PrNi4Cd in F-43m by r²SCAN => μ_Pr (excl. 4f moments) -0.05 μB, μ_Ni (excl. 4f moments) 0.25 μB
RhCu4Zn in C2/m by r²SCAN => elastic stiffness C11 252 GPa, elastic stiffness C12 145 GPa, elastic stiffness C13 112 GPa, elastic stiffness C22 217 GPa, elastic stiffness C23 144 GPa, elastic stiffness C33 265 GPa
Y8SiAs4S3 in R-3m, (0001) surface, ending in 4 Y over 4 As by r²SCAN => work function 3.81 eV
Na₂NiO₂ in Cmc2₁, orthorhombic by r2SCAN and r2SCAN+U (remark: signs depend on the cell's orientation) => electronic part of the linear electro-optic coefficient r51 -0.61 pm/V, electronic part of the linear electro-optic coefficient r13 -0.45 pm/V
trigonal strontium metaantimonate (112̄0)/tetragonal copper gallium sulfide (103) stack by r2SCAN+rVV10 => ideal work of separation (W_sep) 1.40 J m⁻², minimum distance across the interface d_min 1.70 angstrom, potential step due to the interface dipole -1.31 eV
Sc₆VO₁₂ in R3̄, rhombohedral by r²SCAN => enthalpy of formation -3.43 eV per atom
Ba₃Sr₂Pd₃ in Cm, monoclinic by r²SCAN => Ba 5d partial density of states at the Fermi level per eV per Ba atom 0.64, Sr 4d partial density of states at the Fermi level per eV per Sr atom 0.58, Pd 4d partial density of states at the Fermi level per eV per Pd atom 0.039
La₄Al₂O₉ in P2₁/c, monoclinic, Zr incorporated on the La sublattice, on the 4e position, fractional coordinates 0.47, 0.58, 0.19 by r2SCAN with HSE06 band edges => zero-phonon line for hole capture in charge state 0 5.11 eV, reorganization energy for hole capture by the q = 0 defect 1.24 eV, mean phonon energy of the q → q + 1 hole-capture transition with q = 0 59 meV, lower bound on the electron–phonon coupling strength (Huang–Rhys S) for hole capture at defect charge 0 20.8, classical barrier for nonradiative hole capture in charge state 0 3.04 eV, emission peak energy for radiative hole capture in charge state 0 3.88 eV
ZnS in P3m1, trigonal, temperature: 300 K by r²SCAN => wavenumber below which vibrational modes carry 50% of the heat current 61 cm-1, wavenumber below which vibrational modes carry 90% of the heat current 112 cm-1
Ba2SrInO in P4/mmm by GGA-PBEsol => atomic volume 30.3 Å^3/atom
CrPt₅ in P4/mmm, tetragonal, ε_biax = -1% in the (001) plane by GGA-PBEsol => electronic density of states near the Fermi level (within about 0.2 eV) 1.201 states/eV per atom, spin polarization near the Fermi level 2.87 %, maximum atom-resolved spin moment 0.309 μB, strain energy 3.689 meV/atom, avg. in-plane stress (+ = tension) -4.426 GPa
Ti2MoIn in P4/mmm by r²SCAN => mean atoms-in-molecules (AIM) charge on Ti 1.08 e, mean atoms-in-molecules (AIM) charge on Mo -1.26 e, mean atoms-in-molecules (AIM) charge on In -0.90 e
Li₂EuGeS₄ in I4̄2m, tetragonal by r²SCAN => crystal density 3.70 g/cm^3, formation energy with respect to competing phases -22 meV/atom, cohesive energy (E_coh) 4.04 eV per atom [experimental value: density = 3.694 g/cm³ (tetragonal, 173 K, calculated from X-ray cell)]
Sr(VO)₂(AsO₄)₂ in P2₁2₁2₁, orthorhombic by r2SCAN+U => Pugh ratio (K/G) 1.79, vl 5.97 km s⁻¹, sound velocity vT (shear mode) 3.38 km s⁻¹, Debye velocity 3.76 km s⁻¹, Debye temperature 475 K, minimum phonon thermal conductivity 1.3 W m⁻¹ K⁻¹
NaLi2IrCl8 in P-1 by r2SCAN+rVV10 shifted to the HSE06 gap => static refractive index n(0) 3.34, ε∞ 11.2, index of refraction n for 589 nm light 1.59, zero-frequency electronic birefringence Δn(0) 1.045, 589 nm birefringence 0.867, photon energy hν at the 1 per micron onset of direct absorption 0.61 eV
PtSBr₂ in P1̄, triclinic by r2SCAN+rVV10 shifted to the HSE06 gap => static refractive index n(0) 2.60, ε∞ 6.78, index of refraction n for 589 nm light 2.93, zero-frequency electronic birefringence Δn(0) 0.586, 589 nm birefringence 0.824, photon energy hν at the 1 per micron onset of direct absorption 2.42 eV
Sc2ZrP2 in P4/mbm by r²SCAN => elastic stiffness C11 219 GPa, elastic stiffness C12 55.1 GPa, elastic stiffness C13 60.7 GPa, elastic stiffness C33 183 GPa, elastic stiffness C44 70.4 GPa, elastic stiffness C66 87.7 GPa
Sc10Ge4N3 in I4/mmm by r²SCAN => reflectivity for light of wavelength 450 nm 39 %, reflectivity for light of wavelength 550 nm 38 %, reflectivity for light of wavelength 633 nm 36 %, reflectivity for light of wavelength 650 nm 34 %
RhAl8 in I4/mmm, (100) surface, 8.4 Å film by HSE (remark: doubtful: it includes the strain energy of another functional's geometry) => E_surf 1.06 J m⁻²
SrAg₅Zn₂ in Immm, orthorhombic by r²SCAN => lightness (L*) 93, a* coordinate in CIELAB color space -1, CIELAB yellow-blue coordinate b* 4, chroma (C*ab) 4
Ag3Hg2In3Te8 in P-4 by r2SCAN+rVV10 => mn* parallel to the (001) plane 0.048 m_e, c-axis electron effective mass 0.044 m_e
MnCuGaAl in Pmmm by r²SCAN => Fermi-level density of states 0.34 per eV per atom
ZrFe₆Ga₆ in Immm, orthorhombic by PBEsol+DMFT at 600 K with a fixed double counting => spectral weight on magnetic ions normalised to the total at the poorer edge of the DMFT energy gap, assigned 0 if there is no gap or a broad band sets it 0.00 %, average long-lived magnetic moment of the Fe atoms from DMFT 1.49 μB
Cr₂Mo₂Te₅ in P1̄, triclinic by r2SCAN+rVV10 => atomic volume 25.0 Å^3/atom